Calculated properties

r2SCAN+rVV10 predicts that C2/m Y2Si2O7(010) on R-3m AgInO2(01-12) has a separation work of 1.38 J/m², a minimum interfacial distance of 2.11 Å and an interface dipole of -0.92 eV. r2SCAN+rVV10 gives P2/c Lu2WO6 (001) with a Pnma CaMnO3 (100) overlayer a separation work of 1.86 J/m², a minimum interfacial distance of 1.99 Å and an interface dipole of -0.68 eV. r2SCAN+rVV10 gives P63/mmc Zr3Al3C5(0001) on Im-3m W(111) a separation work of 3.37 J/m², a minimum interfacial distance of 2.15 Å and a contact potential across the interface of -1.48 eV. r2SCAN+rVV10 predicts that P4mm PbTiO3(210) on Fm-3m MgO(100) has a separation work of 1.34 J/m², a minimum interfacial distance of 1.97 Å and an interface dipole of 0.77 eV. r2SCAN+rVV10 predicts that P63/mmc MoTe2 (0001) with a Pbca PdSe2 (001) overlayer has a separation work of 0.367 J/m², a minimum interfacial distance of 3.46 Å and an interface dipole of 0.159 eV. r2SCAN+rVV10 gives I4/mmm SrO2 (001) with an I-42m Ag2ZnSnS4 (001) overlayer a separation work of 0.418 J/m², a minimum interfacial distance of 2.61 Å and an interface dipole of 0.467 eV. r2SCAN+rVV10 predicts that Pb (001)/N-terminated Ta2N (−12−11) has an ideal work of separation (W_sep) of 1.50 J/m², a metal–substrate work of adhesion Wa (not exceeding 2σ_metal) of 0.93 J/m², a wetting angle θ of 0 deg and an interfacial spacing d of 1.68 Å. r2SCAN+rVV10 gives Pmn21 Ag3AsS4 (010) with a P63/mmc V2AlC (0001) overlayer (remark: this method failed a lab check: work of separation) a separation work of 3.49 J/m². r2SCAN+rVV10 gives Fm-3m GeTe (110) with a Pnma LaYO3 (100) overlayer a separation work of 1.04 J/m², a minimum interfacial distance of 1.92 Å and an interface dipole of -1.77 eV. r2SCAN+rVV10 gives Fm-3m GeTe (111) with an I41/amd LuVO4 (100) overlayer a separation work of 0.31 J/m², a minimum interfacial distance of 2.04 Å and an interface dipole of -0.08 eV. r2SCAN+rVV10 predicts that Pnma Sb2S3 (101) with a P63/mmc Ti (0001) overlayer (remark: this method failed a lab check: work of separation) has a separation work of 3.53 J/m². r2SCAN+rVV10 gives Sn (100)/Pd2Si (10−11) an ideal work of separation (W_sep) of 1.85 J/m², a metal–substrate work of adhesion Wa (not exceeding 2σ_metal) of 1.19 J/m², a wetting angle θ of 0 deg and an interfacial spacing d of 1.70 Å. r2SCAN+rVV10 gives Fd-3m C (100) with an I-42m Zr3GeO8 (001) overlayer a separation work of 3.05 J/m², a minimum interfacial distance of 1.39 Å and an interface dipole of -0.90 eV. r2SCAN+rVV10 gives C2/m Gd3BiO3 (100) with a P63/m Si3N4 (10-10) overlayer a separation work of 1.92 J/m², a minimum interfacial distance of 1.66 Å and an interface dipole of 1.19 eV. r2SCAN+rVV10 predicts that P-6m2 WN (10-10) with a Fm-3m ThSe (100) overlayer has a separation work of 2.12 J/m², a minimum interfacial distance of 2.43 Å and a contact potential across the interface of -2.21 eV. r2SCAN+rVV10 predicts that P21/m Zn3Mo2O9 (001) with a R-3m TlBiTe2 (0001) overlayer has a separation work of 0.430 J/m², a minimum interfacial distance of 2.73 Å and an interface dipole of -0.443 eV. r2SCAN+rVV10 gives P63mc GaN (11-20) with a Fm-3m LiBr (100) overlayer a separation work of 1.25 J/m², a minimum interfacial distance of 1.99 Å and an interface dipole of -0.808 eV. r2SCAN+rVV10 predicts that P42/nmc HfO2 (001) with a P43212 ZnP2 (001) overlayer has a separation work of 0.91 J/m², a minimum interfacial distance of 2.05 Å and an interface dipole of -0.46 eV. r2SCAN+rVV10 gives Pm-3m LaCd (110) with a R-3m B13C2 (0001) overlayer, fit 3 a separation work of 3.29 J/m² and a minimum interfacial distance of 2.35 Å. r2SCAN+rVV10 gives Pnma BaCO3 (001) with a P-3m1 SnS2 (0001) overlayer a separation work of 0.24 J/m², a minimum interfacial distance of 3.18 Å and an interface dipole of 0.86 eV. r2SCAN+rVV10 gives Cmcm TaB (001) with a Fm-3m TiN (100) overlayer a separation work of 2.32 J/m², a minimum interfacial distance of 2.19 Å and a contact potential across the interface of -0.863 eV. r2SCAN+rVV10 gives Fm-3m LaTe(100) on Fm-3m Cu(111), fit 4 a separation work of 1.66 J/m², a minimum interfacial distance of 2.72 Å and a contact potential across the interface of -1.79 eV. r2SCAN+rVV10 gives P4/mmm TiAl(101) on P63/mmc Ti(0001), fit 2 a separation work of 4.41 J/m², a minimum interfacial distance of 2.83 Å and a contact potential across the interface of -0.270 eV. r2SCAN+rVV10 predicts that P63/mmc BN (0001) with a R-3c Ga2O3 (0001) overlayer has a separation work of 0.543 J/m², a minimum interfacial distance of 2.58 Å and an interface dipole of 1.35 eV. r2SCAN+rVV10 gives Cmcm Y3Ge4(001) on Pna21 ZnGeN2(010) (remark: this method failed a lab check: work of separation) a separation work of 2.16 J/m². r2SCAN+rVV10 predicts that Cu (111)/corundum-type Ga2O3 (0001) (remark: this method failed a lab check: a work of adhesion's change between two substrates) has an ideal work of separation (W_sep) of 1.21 J/m², a metal–substrate work of adhesion Wa (not exceeding 2σ_metal) of 1.21 J/m² and a wetting angle θ of 110 deg. r2SCAN+rVV10 predicts that Fm-3m BaS (100) with a R-3 ScCl3 (0001) overlayer has a separation work of 0.252 J/m², a minimum interfacial distance of 3.60 Å and an interface dipole of 0.203 eV. r2SCAN+rVV10 gives P-3m1 CaMg2Sb2 (10-11) with a Pm-3m YAg (111) overlayer (remark: this method failed a lab check: work of separation) a separation work of 1.27 J/m². r2SCAN+rVV10 predicts that P63/mmc WSe2(0001) on P4bm Ba2TiSi2O8(100) has a separation work of 0.269 J/m², a minimum interfacial distance of 2.93 Å and an interface dipole of 0.343 eV. r2SCAN+rVV10 gives P63/m Si3N4 (11-20) with a R3m GeTe (11-20) overlayer a separation work of 1.69 J/m², a minimum interfacial distance of 1.94 Å and an interface dipole of -2.31 eV. r2SCAN+rVV10 predicts that F-43m GaP (110) with a F-43m SiGe (110) overlayer has a separation work of 2.61 J/m² and a minimum distance across the interface of 2.27 Å. r2SCAN+rVV10 gives P-3m1 La2O2Se (0001) with a P-3m1 TiS2 (0001) overlayer a separation work of 0.432 J/m², a minimum interfacial distance of 3.01 Å and an interface dipole of 1.30 eV.